| formula | space group | theory | volume [Å³/atom] |
|---|---|---|---|
| trigonal Ca3Cd2N | P-3m1, #164 | r2SCAN | 25 |
| MgZnSe2 | P3m1 | PET-MAD-S 1.6+D3(BJ) (machine-learned potential) | 24 |